First-principles data

AlCuPtMn (No. 216) was studied in vdW-DF-cx (remark: another spin order may be lower), where its magnetic moment equals 3.64 μB/formula unit. Within r²SCAN+rVV10, CoCu2Se3 (No. 150) is found to have a magnetic moment of 0.00 μB/formula unit.